Within DFT-PBEsol, MgAl2SnO6 (space group R3, #146) is found to have an ε(0) of 11.2.
Within DFT-r2SCAN, Pr2Be2GeO7 (space group P-42_1m, #113) is found to have a rigidity modulus of 81.6 GPa, an elastic modulus of 209 GPa, a Poisson's ratio of 0.28, a density of 5.62 g/cc, a bulk modulus of 156 GPa and a universal anisotropy of 0.02.
CaLaO2(O2) (space group Cm) was studied in DFT-r2SCAN, where its single-crystal elastic constant C11 equals 134 GPa, its single-crystal elastic constant C12 equals 78.3 GPa, its single-crystal elastic constant C13 equals 38.4 GPa, its single-crystal elastic constant C22 equals 135 GPa, its single-crystal elastic constant C23 equals 38.8 GPa and its single-crystal elastic constant C33 equals 92.0 GPa.
α-VIr (space group Cmmm) was studied in DFT-r2SCAN, where its single-crystal elastic constant C11 equals 460 GPa, its single-crystal elastic constant C12 equals 227 GPa, its single-crystal elastic constant C13 equals 166 GPa, its single-crystal elastic constant C22 equals 428 GPa, its single-crystal elastic constant C23 equals 169 GPa and its single-crystal elastic constant C33 equals 509 GPa.